DFT results

r2SCANh run on Ca24ZrTi3O32 (Pm-3m) finished: unit cell volume = 840.0 Å³, number of atoms in the cell = 60